Simulation summary

Within r2SCAN+U, YMnGeO5 (P-1) (at 300 K) is found to have a κL of 3.9 W m⁻¹ K⁻¹, a lattice thermal conductivity κ_pure of isotopically pure material of 3.9 W m⁻¹ K⁻¹, a lattice thermal conductivity of a polycrystal with 100 nm grains of 3.0 W m⁻¹ K⁻¹, a lattice component of thermal diffusivity of 1.5 mm²/s, an isochoric heat capacity Cv of 2.62 MJ/(m³ K) and a mode-heat-capacity-weighted average anharmonic linewidth as a percentage of frequency of 2.2.